First-principles data

crystal  symmetry  functional  remark  magnetic moment [μB/atom]
NbSCl  Pmmn  vdW-DF3-opt2  -  0.00
Ba2InO3Cl  P4/nmm  DFT (PBE)  -  0.00
monoclinic Sr2CdMoO6  C2/m, no. 12  DFT (r2SCAN)  -  0.00
rhombohedral Rb3Cr4O12  R3, no. 146  r2SCAN+rVV10  -  0.00
tetragonal Na4GeSe4  P-421c, no. 114  DFT (PBE)  -  0.00
tetragonal W3CrSi8  P4/mmm, no. 123  DFT (r2SCAN)  -  0.00
Mg14CuMnO16  P4/mmm  DFT (PBEsol)  -  0.13
α-BaAl2Ge2  -  DFT (PBE)  -  0.00
trigonal TlAu3S2  P-3m1, no. 164  DFT (r2SCAN)  -  0.00
Eu2SeF2  P-3m1  DFT (PBE)  -  2.80
Cr3O5  C2/c  PBE+U  -  1.00
tetragonal UNiSbN  P4/nmm, no. 129  r2SCAN+rVV10  -  0.00
monoclinic Li13Co6FeO20  Cm, no. 8  r2SCAN+U  the magnetic order is undecided  0.00
GdNiC2  Amm2  DFT-LDA  -  0.00
CsKO2  P-62m  r2SCAN+rVV10  -  0.00
GaPN2  Pc  hybrid DFT (HSE06)  -  0.00